At the SevenNet-0 (machine-learned potential) level, intermetallic CoPdNi (space group P3m1, trigonal) shows a volume of the unit cell (3 atoms) of 37.94 Å³.